First-principles data

We ran r2SCAN+U+rVV10 on GeMnO3 (C2/c) and found that its volume of the unit cell is 470.8 Å³ and its number of formula units Z is 8.
We ran r2SCAN+rVV10 on AgI3Pb (R-3) and found that its volume of the unit cell (hexagonal axes) is 1114 Å³ and its number of atoms in the cell is 30.
When AlN (P-6m2) is calculated with vdW-DF, the volume of the unit cell (Z = 2) is 52.28 Å³.
We ran PBEsol on BaCoP2Rh4 (Immm) and found that its volume of the unit cell is 244.6 Å³ and its number of atoms in the cell is 16.
We ran PET-OMat-S (machine-learned potential) on Ni2O10P2U (P-1) and found that its volume of the unit cell is 192.6 Å³, its number of atoms in the cell is 15 and its volume per atom is 12.84 Å³.
We ran PBEsol on AuCuZn4 (C2/m) and found that its volume of the unit cell (Z = 2) is 165.9 Å³.
We ran SevenNet-0 (machine-learned potential) on NbO4Ti (P-4m2) and found that its volume of the unit cell (6 atoms) is 62.61 Å³ and its volume per atom is 10.43 Å³.
We ran PBEsol on AlAuCl6Na2 (P4/mmm) and found that its volume of the unit cell is 252.4 Å³ and its number of formula units Z is 1.
When YV2Sn2 (I4/mmm) is calculated with SevenNet-0 (machine-learned potential), the volume of the unit cell (10 atoms) is 215.1 Å³ and the volume per atom is 21.51 Å³.
We ran r²SCAN on LiCdBO3 (P-6) and found that its volume of the unit cell is 194.8 Å³, its number of atoms in the cell is 18 and its volume per atom is 10.82 Å³.
When Al3Cu (P4/mmm) is calculated with PBEsol, the volume of the unit cell is 58.72 Å³ and the number of atoms in the cell is 4.
When CaNi4Si2 (I4/mcm) is calculated with r²SCAN, the volume of the unit cell is 373.3 Å³ and the number of formula units Z is 4.
We ran r²SCAN on RaBiO2I (Cmcm) and found that its volume of the unit cell (20 atoms) is 540.7 Å³.
When CaCo5O10 (P1) is calculated with r2SCAN+U, the volume of the unit cell (32 atoms) is 327.7 Å³.
We ran optB86b-vdW on α-NbO2 (I41/a) and found that its volume of the unit cell is 1132 Å³ and its number of atoms in the cell is 96.
When CSi2Ti6 (P4/mmm) is calculated with HSE06, the volume of the unit cell (Z = 1) is 130.5 Å³.
When Cu3Au-type Cu3Pt is calculated with HSEsol, the volume of the unit cell is 49.40 Å³, the number of formula units Z is 1 and the volume per atom is 12.35 Å³.
When Sb16Te3 (R-3m) is calculated with r2SCAN+rVV10, the volume of the unit cell (hexagonal axes, 57 atoms) is 1774 Å³.
We ran r²SCAN on HfZr3 (Pmmn) and found that its volume of the unit cell is 185.7 Å³ and its number of formula units Z is 2.
When Mn9Nb6Si2Zr2 (P-6m2) is calculated with r²SCAN, the volume of the unit cell is 290.1 Å³, the number of atoms in the cell is 19 and the volume per atom is 15.27 Å³.
When AlClH4Na2O4 (P4/nmm) is calculated with r²SCAN, the volume of the unit cell (Z = 2) is 282.0 Å³.
When AuNi3SbSn2 (Cm) is calculated with PBEsol, the volume of the unit cell (14 atoms) is 237.8 Å³ and the volume per atom is 16.99 Å³.
We ran r²SCAN on Mg3O5Ti (P63/mmc) and found that its volume of the unit cell is 186.7 Å³, its number of atoms in the cell is 18 and its volume per atom is 10.37 Å³.
When AlFeHfIr (F-43m) is calculated with HSE06, the volume of the unit cell (16 atoms) is 232.3 Å³.
When Ga5InP7Sc (R3m) is calculated with revPBE0+SOC, the volume of the unit cell (hexagonal axes, Z = 3) is 930.6 Å³.
When Co5Nb6Rh (C2/m) is calculated with PBEsol, the volume of the unit cell is 334.2 Å³ and the number of formula units Z is 2.
We ran MACE-MPA-0 (machine-learned potential) on Fe2MnNi6Pt3 (Pmm2) and found that its volume of the unit cell (Z = 1) is 151.4 Å³ and its volume per atom is 12.62 Å³.
We ran B3LYP on scheelite O4SrW (I41/a) and found that its volume of the unit cell (Z = 4) is 366.7 Å³ and its volume per atom is 15.28 Å³.
We ran PBEsol on V2CoSn (Immm) and found that its volume of the unit cell is 109.5 Å³ and its number of formula units Z is 2.
When ordered K0.5Na0.5AlGe (P4mm) is calculated with optB86b-vdW, the volume of the unit cell is 142.6 Å³ and the number of atoms in the cell is 6.
We ran r²SCAN on Ba3Sr2Ca8 (C2/m) and found that its volume of the unit cell (26 atoms) is 1336 Å³.
We ran PBE on Ge6MgMn6 (P6/mmm) and found that its volume of the unit cell (Z = 1) is 186.0 Å³.